Simulation summary

Crystal	Space group	System	Method	Median mean free path of heat-carrying phonons [nm]	Median velocity of the phonons responsible for heat conduction [km/s]	Median phonon scattering time for heat-carrying modes [ps]
hexagonal Ba1 Ga4 O7	P63/m, No. 176	temperature: 300 K	DFT (r2SCAN)	60	3.2	17